Simulation summary

crystal & space group & method & result \\
\hline
trigonal Pb$_{7}$Ge$_{9}$ & P3m1 & HISS+SOC & unit cell volume 473.1 Å³; number of formula units Z 1 \\
3R-AgInO$_{2}$ & - & PET-OMat-S (machine-learned potential) & unit cell volume (hexagonal axes) 184.6 Å³; number of atoms in the cell 12 \\
monoclinic RbBa$_{2}$AgHg$_{2}$Se$_{2}$S$_{2}$F$_{2}$ & Cm & r²SCAN+rVV10 & unit cell volume 1200 Å³; number of atoms in the cell 48 \\
rhombohedral AlVC$_{2}$ & R3m & PBEsol & unit cell volume (hexagonal axes) 140.6 Å³; number of formula units Z 3; volume per atom 11.72 Å³ \\